triclinic BrCl5Li2Sn2 in P1, triclinic by hybrid DFT (HSE06) => unit cell volume 272.2 Å³, number of atoms in the cell 10
tetragonal Al5Cu2Nb2Rh5 in P4mm, tetragonal by SevenNet-0 (machine-learned potential) => unit cell volume (14 atoms) 196.7 Å³
tetragonal Na2OSb2Ti2 in I4/mmm, tetragonal by HSEsol => volume of the conventional unit cell 279.3 Å³, number of formula units Z 2
InAs in P63/mmc by PET-MAD-S 1.6 (machine-learned potential) => unit cell volume 93.23 Å³, number of formula units Z 2, volume per atom 23.31 Å³
orthorhombic GeHgS in Pmmn, orthorhombic by optPBE-vdW => conventional cell volume (6 atoms) 161.8 Å³
cubic AlLi2Tl in Fm-3m, cubic by DFT-PBEsol => unit-cell volume (16 atoms) 278.5 Å³, volume per atom 17.41 Å³
Cs2LiNbS4 in Fddd by r2SCAN+rVV10 => volume of the conventional unit cell 2021 Å³, number of atoms in the cell 64, volume per atom 31.58 Å³
tetragonal O9Pb3SnTi2 in P4mm, tetragonal by DFT (r2SCAN) => unit cell volume 195.2 Å³, number of atoms in the cell 15
HfTiAg in P4/nmm by HSE03 => unit cell volume 113.2 Å³, number of formula units Z 2
rhombohedral lanthanum lutetium oxide in R3c, rhombohedral by PBE0 => unit cell volume (hexagonal axes) 453.0 Å³, number of formula units Z 6, volume per atom 15.10 Å³
tetragonal Al2As4CdSi in I-42m, tetragonal by r2SCAN+rVV10 => unit cell volume 370.2 Å³, number of atoms in the cell 16
HfWN in Cmmm by DFT-PBE => volume of the unit cell 167.0 Å³, number of atoms in the cell 12
CaZn2P2 in P-3m1 by MACE-MPA-0+D3(BJ) (machine-learned potential) => cell volume V 92.89 Å³, number of formula units Z 1
trigonal B16C9N13 in P-3, trigonal by DFT (r2SCAN) => unit cell volume (Z = 2) 734.9 Å³, volume per atom 9.670 Å³
hexagonal HfPdZn4 in P6/mmm, hexagonal by DFT (r2SCAN) => conventional cell volume 90.96 Å³, number of atoms in the cell 6
orthorhombic Al6Ni5 in Immm, orthorhombic by hybrid DFT (HSE06) => volume of the conventional unit cell 275.5 Å³, number of atoms in the cell 22